crystal	symmetry	theory	result
rocksalt FNa	No. 225	revPBE	unit cell volume 110.7 Å³; number of formula units Z 4
trigonal Cd7MgSSe7	No. 156	PET-OMAD-S+D3(BJ) (machine-learned potential)	unit cell volume (16 atoms) 425.5 Å³; volume per atom 26.59 Å³
trigonal AsCdO6Ta	No. 149	r2SCAN+rVV10	unit cell volume (Z = 1) 106.6 Å³
HfZr	P-6m2	SevenNet-l3i5 (machine-learned potential)	unit cell volume 46.04 Å³; number of atoms in the cell 2
monoclinic Fe5Pd	No. 10	DFT (PBEsol)	unit cell volume 71.77 Å³; number of atoms in the cell 6
SrAl12O19	P63mc	r2SCAN meta-GGA	unit cell volume 591.4 Å³; number of atoms in the cell 64
tetragonal Ba2InSr	No. 123	r2SCAN+SOC	unit cell volume 201.7 Å³; number of formula units Z 1
orthorhombic AlCr2CuRh2S8	No. 44	r2SCAN meta-GGA	unit cell volume 484.1 Å³; number of atoms in the cell 28
CoRu3Cu4	P4mm	DFT (PBEsol)	unit cell volume (8 atoms) 96.74 Å³
Hf2W7	P-3m1	PET-OMat-S (machine-learned potential)	unit cell volume (9 atoms) 153.1 Å³
B2 CoFe	No. 221	r2SCAN meta-GGA	unit cell volume (2 atoms) 22.86 Å³
Nb6Si2O11	R-3m	r2SCAN meta-GGA	unit cell volume (hexagonal axes, Z = 3) 756.4 Å³
beta-IrTi	No. 221	AM05	unit cell volume 29.17 Å³; number of formula units Z 1
tetragonal MgZr3	No. 139	HSE06 hybrid DFT	unit cell volume 179.6 Å³; number of formula units Z 2
tetragonal MoS6W	No. 99	PET-OMAD-S (machine-learned potential)	unit cell volume 227.0 Å³; number of atoms in the cell 8; volume per atom 28.37 Å³
CdHgSe2	Cm	DFT (PBEsol)	unit cell volume 455.7 Å³; number of formula units Z 4; volume per atom 28.48 Å³
orthorhombic PtSi	Pnma	rev-vdW-DF2	unit cell volume 122.0 Å³; number of formula units Z 4; volume per atom 15.25 Å³
cubic La2Se7Zr2	No. 227	r2SCAN meta-GGA	unit cell volume (88 atoms) 2518 Å³
cubic Ba2CaMoO6	No. 225	r2SCAN meta-GGA	unit cell volume 590.8 Å³; number of atoms in the cell 40
rhombohedral NiPd	No. 166	DFT (PBEsol)	unit cell volume (hexagonal axes) 76.43 Å³; number of atoms in the cell 6
monoclinic Cu4Ga3O8Y	No. 12	DFT (PBEsol)	unit cell volume (32 atoms) 382.6 Å³
2H-CuInO2	-	SCAN+rVV10	unit cell volume (8 atoms) 108.6 Å³; volume per atom 13.58 Å³
monoclinic Ag2Au5Zn3	No. 15	r2SCAN meta-GGA	unit cell volume 665.6 Å³; number of atoms in the cell 40; volume per atom 16.64 Å³
orthorhombic SSbY3	No. 62	r2SCAN+rVV10	unit cell volume (Z = 4) 505.8 Å³; volume per atom 25.29 Å³
tetragonal KN3	I4/mcm	r2SCAN+D3(BJ)	unit cell volume (Z = 4) 254.6 Å³
CaTe	Pm-3m	DFT-LDA	unit cell volume 55.69 Å³; number of atoms in the cell 2; volume per atom 27.85 Å³
trigonal AlCu2GaO4	No. 162	DFT (PBEsol)	unit cell volume 250.4 Å³; number of formula units Z 3; volume per atom 10.43 Å³
hexagonal N4Na6W	No. 186	r2SCANh	unit cell volume 320.5 Å³; number of atoms in the cell 22; volume per atom 14.57 Å³
monoclinic S4Se2Sn3Te2Ti	No. 8	DFT-LDA	unit cell volume (Z = 2) 600.3 Å³
monoclinic Ag5Fe3Ga2S10	No. 6	r2SCAN meta-GGA	unit cell volume (20 atoms) 421.8 Å³; volume per atom 21.09 Å³
ZrTaSi2	P4/mmm	DFT-LDA	unit cell volume (Z = 1) 69.14 Å³
orthorhombic Al2Ga3InN6	No. 25	PET-OMAD-S+D3(BJ) (machine-learned potential)	unit cell volume (Z = 1) 137.7 Å³; volume per atom 11.47 Å³